Calculated properties

At the r2SCAN level, FeNiB2 [P2_1/m] shows a unit cell volume of 61.76 Å³ and a number of atoms in the cell of 8.
At the r2SCAN+rVV10 level, Na2CdSiSe4 [I-42m] shows a unit cell volume of 373.8 Å³ and a number of atoms in the cell of 16.
According to SevenNet-0 (machine-learned potential), KAgHN [R3m] has a unit cell volume (hexagonal axes) of 203.4 Å³ and a number of formula units Z of 3.
At the PBEsol level, Ruddlesden-Popper Sr2TiO4 [I4/mmm] shows a unit cell volume (Z = 2) of 188.1 Å³.
According to r2SCAN+rVV10, Cu2HgBe2O6 [P1] has a unit cell volume (44 atoms) of 433.0 Å³.
According to BEEF-vdW, Sb2Al2PAs3 [R3m] has a unit cell volume (hexagonal axes) of 682.2 Å³ and a number of formula units Z of 3.
According to PBE, GdTiVB6 [Pmma] has a unit cell volume of 173.2 Å³, a number of atoms in the cell of 18 and a volume per atom of 9.620 Å³.
At the r2SCAN+rVV10 level, GeS [P3m1] shows a unit cell volume (Z = 1) of 47.13 Å³ and a volume per atom of 23.56 Å³.
According to GFN1-xTB (tight binding), In3GaN4 [R-3m] has a unit cell volume (hexagonal axes) of 322.5 Å³ and a number of formula units Z of 3.
At the r2SCAN+rVV10 level, CsSrP [P4/nmm] shows a unit cell volume (6 atoms) of 228.8 Å³.
According to r2SCAN, Ba2CuCl6 [I4/mmm] has a unit cell volume of 454.2 Å³ and a number of formula units Z of 2.
According to vdW-DF3-opt2, AgGaTe2 [P-4m2] has a unit cell volume (Z = 1) of 123.7 Å³.